Simulation summary

BiTaS4 in P2/m by PBE+D3(BJ) => conventional cell volume 135.5 Å³, number of formula units Z 1, volume per atom 22.58 Å³
Zr2InB2 in Cmmm by DFT (r2SCAN) => unit cell volume (Z = 2) 153.7 Å³
TaVC2 in Pmm2 by MACE-MPA-0 (machine-learned potential) => cell volume (Z = 1) 41.59 Å³, volume per atom 10.40 Å³
Y2Hf2ZrTi3 in Fmm2 by AM05 => cell volume V 703.0 Å³, number of formula units Z 4
BaAl2ZrO6 in P2_1/m by rev-vdW-DF2 => unit-cell volume 283.6 Å³, number of formula units Z 2
LaYNi2 in Pm by hybrid DFT (HSE06) => unit cell volume (Z = 1) 85.25 Å³
AuCuCoSn in P3m1 by PET-OMat-S (machine-learned potential) => unit-cell volume 69.87 Å³, number of atoms in the cell 4
MgZnO2 in P-6m2 by DFT (r2SCAN) => unit-cell volume 44.63 Å³, number of formula units Z 1
Si2CGe in Pmn2_1 by DFT (PBEsol) => cell volume V 118.3 Å³, number of formula units Z 2
SrLa2ZnO5 in Pnma by DFT (r2SCAN) => unit cell volume 538.9 Å³, number of atoms in the cell 36
Fe7GaAl4 in P-3m1 by DFT (r2SCAN) => volume of the conventional unit cell 150.6 Å³, number of atoms in the cell 12
D022 TaPd3 by LAK => volume of the unit cell 127.9 Å³, number of formula units Z 2
CdSc2Se4 in I-4 by DFT (LDA) => volume of the conventional unit cell (Z = 2) 380.0 Å³
LaCd3P3 in Pnma by DFT (r2SCAN) => cell volume 647.9 Å³, number of atoms in the cell 28
BaZnOTe in P6_3mc by DFT (r2SCAN) => conventional cell volume 207.2 Å³, number of atoms in the cell 8, volume per atom 25.90 Å³
TeS2 in P-3m1 by rev-vdW-DF2 => volume of the conventional unit cell 73.12 Å³, number of atoms in the cell 3
TaZrTi2Si4 in Pm by DFT (PBEsol) => volume of the unit cell 122.2 Å³, number of atoms in the cell 8
AlB2-type ZrB2 in P6/mmm by DFT (LDA) => unit cell volume 29.64 Å³, number of atoms in the cell 3
MgAuIn in F-43m by optPBE-vdW => unit-cell volume 279.7 Å³, number of atoms in the cell 12
Sr3Ga2As4 in C2/m by PET-OMAD-S (machine-learned potential) => cell volume V 460.8 Å³, number of formula units Z 2, volume per atom 25.60 Å³
Ga5Bi in R-3m by DFT (PBE) => cell volume V (hexagonal axes) 416.6 Å³, number of atoms in the cell 18
LiNiN in P-6m2 by DFT (PBEsol) => unit-cell volume (3 atoms) 37.11 Å³
Ba2Zn3Al in Cm by PET-MAD-S 1.6 (machine-learned potential) => cell volume V (Z = 2) 325.7 Å³
SrCu2SiS4 in I-42m by hybrid DFT (HSE06) => volume of the conventional unit cell (Z = 2) 320.5 Å³
ZrSnPtS4Se2 in Cm by rev-vdW-DF2 => cell volume (Z = 2) 418.8 Å³
NiGe in P6/mmm by DFT (PBEsol) => volume of the unit cell 82.68 Å³, number of formula units Z 3
LiNi2P2 in I4/mmm by DFT (PBEsol) => volume of the unit cell (Z = 2) 126.2 Å³
Si3GeO8 in C2 by MACE-MPA-0 (machine-learned potential) => unit cell volume (24 atoms) 376.9 Å³
Rh3Ga in P6_3/mmc by DFT (LDA) => unit cell volume (Z = 2) 106.5 Å³
NiAs-type MgSe in P63/mmc by DFT (r2SCAN) => cell volume (4 atoms) 81.83 Å³
Y3Hg2In in P4/mmm by DFT (r2SCAN) => volume of the unit cell 154.9 Å³, number of formula units Z 1
BeCdSn2Sb4 in I-42m by DFT (PBEsol) => volume of the conventional unit cell 490.4 Å³, number of formula units Z 2